{"formula": "TlPbBr3", "sg": "R-3c", "xc": "PET-OMAD-S (machine-learned potential)", "unit cell volume (hexagonal axes) [Å³]": 1092, "number of atoms in the cell": 30}